Calculations on MnRhP (space group P-62m) with r2SCAN yield a magnetic moment of 0.00 μB per formula unit.
Calculations on Ni₂BaRb₃F₉ (space group P3̄m1, No. 164) with r2SCAN+U yield a net magnetic moment of 0.00 μB per formula unit.
With PBE, we obtain for IrNi (space group Imma, No. 74) a magnetic moment of 0.26 μB/formula unit.
With r2SCAN, we obtain for RhBaSiO₆ (space group P312, No. 149) (remark: another spin order may be lower) a net magnetisation of 2.88 μB per formula unit.
Calculations on Mn₁₀B₄AsP (space group I422, No. 97) with r2SCAN yield a magnetic moment of 21.50 μB per formula unit.
Calculations on Mg2Ti3Rh2AuIn3 (space group I-4m2) with r2SCAN yield a net magnetic moment of 0.00 μB/formula unit.
Calculations on NiZnP2 (space group Cmcm) with r2SCAN yield a net magnetisation of 0.00 μB per formula unit.
With PBEsol, we obtain for PdNi2Ga (space group P4/mmm) a total magnetic moment per formula unit of 0.73 μB.
With r2SCAN, we obtain for Tl3NpF8 (space group I4/mmm) (remark: the magnetic order is undecided) a magnetic moment of 2.00 μB/formula unit.
Calculations on Li4YScSi3 (space group Pm) with PBE yield a total spin moment of 0.00 μB/formula unit.
Calculations on TiAl₂La₂CaO₉ (space group P3c1, No. 158) with r2SCAN yield a magnetic moment per formula unit of 0.00 μB.
Calculations on Mg4Ni2SiO8 (space group I4/mmm) with r2SCAN+U yield a net moment of 0.00 μB/formula unit.
Calculations on TiFe₂SrBa₂O₈ (space group P4/mmm, No. 123) with r2SCAN+U yield a total spin moment of 0.00 μB/formula unit.
Calculations on TaCeN₃ (space group P4mm, No. 99) with r2SCAN yield a total magnetic moment per formula unit of 0.00 μB.
Calculations on Bi₃Tl₉Na₄ (space group Pm3̄m, No. 221) with r2SCAN yield a net magnetic moment of 0.00 μB per formula unit.
With r2SCAN, we obtain for Co₂Fe₃ (space group P3̄m1, No. 164) (remark: another spin order may be lower) a net moment per formula unit of 11.82 μB.